Computed values

| crystal | symmetry | system | theory | remark | result | experimental value |
|---|---|---|---|---|---|---|
| Bi3 F1 Sr5 | I4/mcm | conduction-band electrons | HSE06 + SOC | - | Seebeck coefficient at 300 K and a carrier concentration of 1e+18 cm⁻³ -88 μV K⁻¹; Seebeck coefficient at 300 K and a carrier concentration of 1e+19 cm⁻³ -70 μV K⁻¹; Seebeck coefficient at 300 K and a carrier concentration of 1e+20 cm⁻³ -58 μV K⁻¹ | - |
| tetragonal PbTiO3(210) covered by cubic ErSb(100) | - | - | r2SCAN+rVV10 with HSE06 band edges | this method failed a lab check: a barrier's change between two metals on one substrate; 4f levels left out | Schottky barrier Φ_n 0.26 eV; Schottky barrier Φ_p 2.60 eV | - |
| Ga1 Mn5 Ti6 | Immm | - | r2SCAN | - | minimum titanium–manganese bond distance d_min 2.59 Å; minimum titanium–gallium bond distance d_min 2.71 Å | - |
| Ga1 Hf4 Ni1 | P4/mcc | - | r2SCAN | - | calculated density 12.5 g/cm^3 | - |
| SrCa14Y | Amm2 | - | r2SCAN | - | net spin moment 0.00 μB per atom | - |
| Zn6As5 | R-3c | - | r2SCAN | - | imaginary part of the interband dielectric function at 3 eV 23; imaginary part of the interband dielectric function at 5 eV 11 | - |
| CoAsS | Pca21 | - | r2SCAN | - | ΔH_f -0.47 eV/atom | - |
| Ga2 In2 S3 Se2 Te1 | P1 | - | PBEsol | doubtful | average high-frequency dielectric constant 7.871; isotropically averaged refractive index n(λ → ∞) 2.805 | - |
| H1 Na1 S4 | P-1 | - | r2SCAN+rVV10 shifted to the HSE06 gap | - | calculated absorption onset energy minus bandgap 0.01 eV; absorption threshold for vertical transitions at α = 10 μm⁻¹ 1.98 eV; ideal solar conversion efficiency of a 0.5 micron thick PV cell without phonon-assisted absorption 26.3 % | - |
| Ag2 Cd1 Ge1 S3 Se1 | Pc | - | r2SCAN | - | V/N 23.8 Å^3/atom | - |
| Hf2 N4 Ti1 Zr1 | Pmmm | - | PBEsol | - | V/N 11.0 Å^3/atom | - |
| SrCa3Ir2Ag2N2 | Fmmm | - | OFR2 | - | calculated E_gap 0.00 eV | - |
| Cu7Ag2 | I4/mmm | - | r2SCAN | - | bulk resistivity times mean free path along the axis where the product is largest 8.78 ×10⁻¹⁶ Ω m² | - |
| Li6 O6 Rb1 Ta1 | R-3m | - | r2SCAN | - | calculated E_gap 4.98 eV | - |
| Ba1 In1 Si1 | P63/mmc | - | r2SCAN | - | plasma energy ħω_p 2.67 eV; v_F,rms 4.13 ×10⁵ m/s; product of resistivity and mean free path 29.6 ×10⁻¹⁶ Ω m²; min. plasma freq. 2.65 eV; maximum Drude plasma frequency 2.70 eV; ρ_0λ along the best axis 29.2 ×10⁻¹⁶ Ω m² | - |
| Os1 Sn1 Zr1 | P-62m | - | PBEsol | - | stiffness matrix element C33 170.9 GPa; stiffness matrix element C44 70.99 GPa; ν_VRH 0.325; polycrystalline longitudinal elastic wave velocity v_l 4.644 km s⁻¹; v_t (polycrystal) 2.364 km s⁻¹; elastic Debye temperature θ_D 295.9 K | - |
| Co3 Hf2 Sc2 | R-3m | - | r2SCAN | - | total DOS at the Fermi energy calculated with SOC 0.46 per eV per atom; binding energy per atom relative to free atoms (SOC included) 5.04 eV/atom | - |
| Cs1 O2 Tl1 | R-3m | (0001) plane strained biaxially by -1.5% | HSE06 | - | calculated E_g (direct) 2.406 eV | - |
| Li1 Pd1 Sr1 | P4/nmm | - | r2SCAN | - | CIELAB lightness L* 73; CIELAB a* 4; CIE 1976 b* coordinate -1; CIE 1976 a,b chroma 4 | - |
| iron platinum | Pmma | neutral v(Pt) defect, cell size N_atoms = 32 | TASK | - | N(E) within ~0.4 eV of E_F 0.725 states/eV per atom; cell spin magnetic moment 0.016 μB; largest on-site spin moment 3.410 μB | - |
| HfTi2Fe3Ir3Ga3 | Imm2 | - | r2SCAN | - | calculated E_gap 0.21 eV | - |
| cobalt phosphoselenide | Pbca | - | r2SCAN | - | m_e* 1.30 m_e | - |
| Ga1 Ir1 Th1 | P-62m | - | r2SCAN | - | reflection dip wavelength λ_dip 540 nm; reflectivity at the dip 46 % | - |
| Fe1 Np1 O6 Tl1 | P-31c | - | r2SCAN+U | - | calculated direct band gap 1.64 eV; calculated E_g (with SOC) 1.47 eV | - |
| Ti3Fe8Ga | R3m | - | r2SCAN | - | J_s 1.07 T; spin polarization P at the Fermi energy 0.0 % | - |
| Ag1 F1 Se1 Sr1 | P4/nmm | conduction-band electrons | HSE06 + SOC | - | (S²σ/τ)_max at T = 300 K 2.2 ×10¹⁰ W/(m K² s); (S²σ/τ)_max at T = 600 K 5.9 ×10¹⁰ W/(m K² s); (S²σ/τ)_max at T = 900 K 10 ×10¹⁰ W/(m K² s) | - |
| Cd1 Te3 Zn2 | Cc | - | an independent-particle absorption spectrum (r2SCAN, shifted to HSE06's gap) | - | photon energy at α = 1 × 10⁴ cm⁻¹ 2.04 eV; static birefringence Δn (IPA) 0.010; polarization anisotropy of the absorption onset 0.01 eV; independent-particle refractive index in the long-wavelength limit 2.71; electronic contribution to the relative permittivity at the independent-particle level 7.35; theoretical maximum solar cell efficiency for a film 50 nm thick 8.1 % | - |
| Cr10 Ni3 O18 | P-3 | - | r2SCAN+U | - | E_hull 51 meV atom⁻¹; calculated density 5.45 g/cm^3 | - |
| face-centered cubic Pt(100) deposited on MoSi2-type OsAl2(001) | - | - | r2SCAN+rVV10 | this method failed a lab check: work of separation | ideal work of separation (W_sep) 5.43 J/m^2 | - |
| rhombohedral boron carbide | - | - | PBE0 | - | ΔH_f -0.03 eV/atom | formation enthalpy = -73.6 kJ/mol |
| SnSbTe3 | P21/m | - | r2SCAN+rVV10 | - | V_zz at the Sn nucleus -0.35 ×10²¹ V/m²; asymmetry parameter η of the Sn EFG tensor 0.82; V_zz at the Sb nucleus -1.64 ×10²¹ V/m²; asymmetry parameter η of the Sb EFG tensor 0.03; Sb quadrupolar coupling constant C_Q (absolute value) 21.5 MHz; highest zero-field quadrupole resonance frequency of the Sb nuclei 6.45 MHz | - |
| Cu3 Gd1 Mn4 O12 | Im-3 | - | r2SCAN+U | - | plasma energy ħω_p 2.04 eV; v_F,rms 3.39 ×10⁵ m/s; product of resistivity and mean free path 42.3 ×10⁻¹⁶ Ω m²; degree of transport spin polarisation 100 % | - |